{"formula": "La2Mg3Pt2Al", "sg": "Cm, #8", "xc": "r2SCAN meta-GGA", "stiffness matrix element C44 [GPa]": 56.1, "stiffness matrix element C55 [GPa]": 35.4, "stiffness matrix element C66 [GPa]": 27.3, "stiffness matrix element C15 [GPa]": -2.3, "stiffness matrix element C25 [GPa]": 3.3, "stiffness matrix element C35 [GPa]": -1.8}
{"formula": "ZnSnSi2O6", "sg": "C2/c", "xc": "r2SCAN meta-GGA", "stiffness matrix element C44 [GPa]": 44.2, "stiffness matrix element C55 [GPa]": 61.6, "stiffness matrix element C66 [GPa]": 46.4, "stiffness matrix element C15 [GPa]": 26.4, "stiffness matrix element C25 [GPa]": 6.8, "stiffness matrix element C35 [GPa]": 24.8}
{"formula": "CaNb3S6", "sg": "P6322, #182", "xc": "r2SCAN meta-GGA", "stiffness matrix element C11 [GPa]": 167, "stiffness matrix element C12 [GPa]": 44.1, "stiffness matrix element C13 [GPa]": 25.9, "stiffness matrix element C33 [GPa]": 100, "stiffness matrix element C44 [GPa]": 27.6}
{"formula": "BaSc2Bi2S", "sg": "P4/mmm, #123", "xc": "r2SCAN+rVV10", "stiffness matrix element C11 [GPa]": 141, "stiffness matrix element C12 [GPa]": 18.9, "stiffness matrix element C13 [GPa]": 27.3, "stiffness matrix element C33 [GPa]": 57.3, "stiffness matrix element C44 [GPa]": 17.4, "stiffness matrix element C66 [GPa]": 33.3}
{"formula": "La4IrAu2", "sg": "C2/m", "xc": "r2SCAN meta-GGA", "stiffness matrix element C46 [GPa]": -1.4}
{"formula": "Ti5SiSb3", "sg": "P63/mcm, #193", "xc": "r2SCAN meta-GGA", "stiffness matrix element C11 [GPa]": 232, "stiffness matrix element C12 [GPa]": 85.8, "stiffness matrix element C13 [GPa]": 63.1, "stiffness matrix element C33 [GPa]": 240, "stiffness matrix element C44 [GPa]": 77.0}
{"formula": "Sr2Au2Ge", "sg": "C2/m, #12", "xc": "r2SCAN meta-GGA", "stiffness matrix element C11 [GPa]": 79.5, "stiffness matrix element C12 [GPa]": 33.4, "stiffness matrix element C13 [GPa]": 36.8, "stiffness matrix element C22 [GPa]": 97.3, "stiffness matrix element C23 [GPa]": 34.1, "stiffness matrix element C33 [GPa]": 68.4}
{"formula": "Pt5AgZn6", "sg": "Cmmm, #65", "xc": "r2SCAN meta-GGA", "stiffness matrix element C44 [GPa]": 77.3, "stiffness matrix element C55 [GPa]": 76.0, "stiffness matrix element C66 [GPa]": 97.9}
{"formula": "YScAu2Ga2", "sg": "P-3m1, #164", "xc": "r2SCAN meta-GGA", "stiffness matrix element C11 [GPa]": 229, "stiffness matrix element C12 [GPa]": 95.6, "stiffness matrix element C13 [GPa]": 49.3, "stiffness matrix element C33 [GPa]": 143, "stiffness matrix element C44 [GPa]": 45.5, "stiffness matrix element C14 [GPa]": 5.2}
{"formula": "BaPt3Ga2", "sg": "P6/mmm", "xc": "r2SCAN meta-GGA", "stiffness matrix element C11 [GPa]": 197, "stiffness matrix element C12 [GPa]": 76.6, "stiffness matrix element C13 [GPa]": 99.7, "stiffness matrix element C33 [GPa]": 237, "stiffness matrix element C44 [GPa]": 53.2}
{"formula": "TiTa2Rh9", "sg": "P4/mmm", "xc": "r2SCAN meta-GGA", "stiffness matrix element C11 [GPa]": 429, "stiffness matrix element C12 [GPa]": 197, "stiffness matrix element C13 [GPa]": 197, "stiffness matrix element C33 [GPa]": 427, "stiffness matrix element C44 [GPa]": 196, "stiffness matrix element C66 [GPa]": 198}
{"formula": "Sc4NiPt5", "sg": "C2/m, #12", "xc": "r2SCAN meta-GGA", "stiffness matrix element C44 [GPa]": 66.0, "stiffness matrix element C55 [GPa]": 26.0, "stiffness matrix element C66 [GPa]": 51.7, "stiffness matrix element C15 [GPa]": -4.6, "stiffness matrix element C25 [GPa]": -2.4, "stiffness matrix element C35 [GPa]": 2.7}
{"formula": "Y2FeC4", "sg": "Ibam, #72", "xc": "r2SCAN meta-GGA", "stiffness matrix element C11 [GPa]": 313, "stiffness matrix element C12 [GPa]": 138, "stiffness matrix element C13 [GPa]": 50.7, "stiffness matrix element C22 [GPa]": 195, "stiffness matrix element C23 [GPa]": 68.7, "stiffness matrix element C33 [GPa]": 354}
{"formula": "Ca4Y3ScSe8", "sg": "R-3m, #166", "xc": "r2SCAN meta-GGA", "stiffness matrix element C11 [GPa]": 121, "stiffness matrix element C12 [GPa]": 32.2, "stiffness matrix element C13 [GPa]": 45.9, "stiffness matrix element C33 [GPa]": 108, "stiffness matrix element C44 [GPa]": 56.8, "stiffness matrix element C14 [GPa]": -19.3}
{"formula": "SrAl2C2", "sg": "P-3m1", "xc": "r2SCAN meta-GGA", "stiffness matrix element C11 [GPa]": 274, "stiffness matrix element C12 [GPa]": 45.8, "stiffness matrix element C13 [GPa]": 47.6, "stiffness matrix element C33 [GPa]": 269, "stiffness matrix element C44 [GPa]": 101, "stiffness matrix element C14 [GPa]": -6.9}
{"formula": "Y4Fe3B6", "sg": "C2/m, #12", "xc": "r2SCAN meta-GGA", "stiffness matrix element C44 [GPa]": 3.7, "stiffness matrix element C55 [GPa]": 32.2, "stiffness matrix element C66 [GPa]": 120, "stiffness matrix element C15 [GPa]": -20.3, "stiffness matrix element C25 [GPa]": 1.0, "stiffness matrix element C35 [GPa]": 25.7}
{"formula": "BaPt4Bi12", "sg": "Im-3, #204", "xc": "r2SCAN+rVV10", "stiffness matrix element C11 [GPa]": 114, "stiffness matrix element C12 [GPa]": 56.0, "stiffness matrix element C44 [GPa]": 13.4}
{"formula": "CrTiF6", "sg": "P-1, #2", "xc": "r2SCAN+U", "stiffness matrix element C45 [GPa]": 4.8, "stiffness matrix element C46 [GPa]": -3.5, "stiffness matrix element C56 [GPa]": 32.5}
{"formula": "BaLu2O4", "sg": "Pnma, #62", "xc": "r2SCAN meta-GGA", "stiffness matrix element C11 [GPa]": 217, "stiffness matrix element C12 [GPa]": 72.2, "stiffness matrix element C13 [GPa]": 90.0, "stiffness matrix element C22 [GPa]": 280, "stiffness matrix element C23 [GPa]": 89.0, "stiffness matrix element C33 [GPa]": 222}
{"formula": "Sc4GaPSe2", "sg": "P2/m, #10", "xc": "r2SCAN meta-GGA", "stiffness matrix element C46 [GPa]": 19.7}
{"formula": "HfZn2Al3", "sg": "Cmmm, #65", "xc": "r2SCAN meta-GGA", "stiffness matrix element C44 [GPa]": 84.9, "stiffness matrix element C55 [GPa]": 81.7, "stiffness matrix element C66 [GPa]": 77.7}
{"formula": "La2ScZrP4", "sg": "P2/m, #10", "xc": "r2SCAN meta-GGA", "stiffness matrix element C44 [GPa]": 77.7, "stiffness matrix element C55 [GPa]": 77.1, "stiffness matrix element C66 [GPa]": 58.2, "stiffness matrix element C15 [GPa]": -22.3, "stiffness matrix element C25 [GPa]": 22.2, "stiffness matrix element C35 [GPa]": -0.5}
{"formula": "CaMg3Au", "sg": "P21/m, #11", "xc": "r2SCAN meta-GGA", "remark": "elastically unstable", "stiffness matrix element C46 [GPa]": 6.3}
{"formula": "ZrOSe", "sg": "P213, #198", "xc": "r2SCAN meta-GGA", "stiffness matrix element C11 [GPa]": 198, "stiffness matrix element C12 [GPa]": 101, "stiffness matrix element C44 [GPa]": 59.8}